Computed values

Q: What does r2SCAN+rVV10 and r2SCAN give for ZnBeTe2 [Pmn21]?
A: The largest shear thickness coupling k2 is 0.6 %, the largest clamped film e31f is 0.13 C/m² and the largest harvesting figure is 0.2 GPa.

Task: estimate the r²SCAN result for AlTa3(PO4)6 [R3].
Answer: largest shear thickness coupling k2 0.2 %, largest clamped film e31f 0.14 C/m² and largest harvesting figure 0.24 GPa

Task: estimate the r²SCAN result for ZnAlAsS [R3m, no. 160].
Answer: largest shear thickness coupling k2 0.1 %, largest clamped film e31f 0.10 C/m² and largest harvesting figure 0.1 GPa

Task: estimate the r²SCAN result for SbO2F [Cc, no. 9].
Answer: largest shear thickness coupling k2 3.7 %, largest clamped film e31f 0.75 C/m² and largest harvesting figure 4.6 GPa

Q: What does r2SCAN+U and HSE06 give for MnSnTeO6 [P321, no. 150]?
A: The largest shear thickness coupling k2 is 0.1 %, the largest clamped film e31f is 0.16 C/m² and the largest harvesting figure is 0.27 GPa.

Task: estimate the r2SCAN and HSE06 result for scandium tantalum niobium oxide (ScTaNbO6) [P42nm, no. 102].
Answer: largest shear thickness coupling k2 0.1 %, largest clamped film e31f 0.36 C/m² and largest harvesting figure 0.31 GPa

Task: estimate the r²SCAN result for lanthanum yttrium oxide (LaY3O6) [C2, no. 5].
Answer: largest shear thickness coupling k2 0.2 %, largest clamped film e31f 0.13 C/m² and largest harvesting figure 0.1 GPa

Task: estimate the r²SCAN result for calcium lanthanum aluminum oxide (CaLaAl3O7) [P21, no. 4].
Answer: largest shear thickness coupling k2 6.6 %, largest clamped film e31f 0.90 C/m² and largest harvesting figure 6.9 GPa

Q: What does r²SCAN give for delta-tantalum oxynitride?
A: The largest shear thickness coupling k2 is 15.2 %, the largest clamped film e31f is 1.71 C/m² and the largest harvesting figure is 9.7 GPa.